First-principles data

Q: What does rev-vdW-DF2 give for AlPbO3 (P-31m) (remark: doubtful: it includes the strain energy of another functional's geometry)?
A: The enthalpy of formation is -2.03 eV per atom.

Task: estimate the HSE06 result for Cs2InCl5 (P4/mmm).
Answer: unit cell dimension a 7.572 Å, length of lattice vector c 5.208 Å, ρ 3.103 g/cm3 and mean distance to the closest neighbouring atom 2.816 Å

Q: What does rev-vdW-DF2 give for TiSn2Pt2Se10 (C2/m) (at 1.5 GPa)?
A: The average volume per atom is 22.5 Å³ per atom.

Task: estimate the r2SCAN result for thallium(I) arsenate (Tl3AsO4) (P6_3) (300 K).
Answer: lattice thermal conductivity κ_L in the a direction 0.48 W m-1 K-1, κ_L,b 0.48 W m-1 K-1 and lattice thermal conductivity along [001] 1.0 W m-1 K-1

Task: estimate the r2SCAN result for the (100) facet of beta′-AgZn (Pm-3m) (half a plane of Zn termination above Ag).
Answer: surface energy γ 1.22 J m-2

Q: What does r²SCAN+rVV10 give for HgCdGeSe4 (I-4)?
A: The ⟨V_Bader⟩(Hg) is 26.3 Å^3, the ⟨V_Bader⟩(Cd) is 21.5 Å^3, the ⟨V_Bader⟩(Ge) is 15.9 Å^3 and the ⟨V_Bader⟩(Se) is 30.3 Å^3.

Task: estimate the r2SCAN result for K3Tl3MnO8 (R-3m).
Answer: paramagnetic Curie–Weiss temperature -10 K

Q: What does r²SCAN+rVV10 with HSE06 band edges give for Al on Zn's site in ZnTe (F-43m) (in the growth that favours it most)?
A: The formation energy at the VBM for charge state +1 is -0.84 eV and the formation energy at the VBM for charge state -1 is 3.52 eV.

Q: What does r²SCAN+rVV10 give for amorphous As24Se76 (remark: a learned potential made the glass)?
A: The harmonic vibrational heat capacity per unit mass at 500 K is 0.314 J/g·K and the harmonic vibrational heat capacity per unit mass at 600 K is 0.315 J/g·K.

Task: estimate the r²SCAN+rVV10 result for Ge3Sb2O9 (P6_3/m).
Answer: Ge-projected ⟨ω_ph⟩ 300 1/cm, Sb-projected ⟨ω_ph⟩ 163 1/cm and O-projected ⟨ω_ph⟩ 453 1/cm

Q: What does r2SCAN give for MgPdAl (Pbcm)?
A: The mean Bader charge on magnesium atoms is 1.57 e, the mean Bader charge on palladium atoms is -2.83 e and the mean Bader charge on aluminum atoms is 1.26 e.

Task: estimate the r2SCAN result for TlAlSiO4 (Pnma).
Answer: m_e* 0.54 mₑ

Q: What does r2SCAN give for MgCoGe (P4/nmm)?
A: The total magnetic moment per atom is 0.00 μ_B/atom.

Q: What does r2SCAN give for LaGdC4 (Cmmm)?
A: The max. atomic moment is 6.96 μB, the μ_0M is 0.00 T, the unsigned degree of spin polarisation at E_F is 0.00 % and the energy of the lowest non-ferromagnetic order relative to the ferromagnetic state is -15 meV per magnetic atom.

Q: What does HSE06 give for boron monosulfide (BS) (Fmm2) (lattice parameters set to BSe values)?
A: The calculated E_gap is 2.50 eV.
As measured, BS (rhombohedral (r-BS), R-3m) has an optical gap of 3.1 eV (powder, absorption onset at 400 nm, p-type, UV-vis absorption).

Task: estimate the r²SCAN + spin-orbit coupling result for free holes in orthorhombic mercury(II) oxide.
Answer: Seebeck coefficient S at T = 900 K and doping concentration 1e+18 cm⁻³ 805 μV/K, Seebeck coefficient S at T = 900 K and doping concentration 1e+19 cm⁻³ 612 μV/K, Seebeck coefficient S at T = 900 K and doping concentration 1e+20 cm⁻³ 415 μV/K and Seebeck coefficient S at T = 900 K and doping concentration 1e+21 cm⁻³ 222 μV/K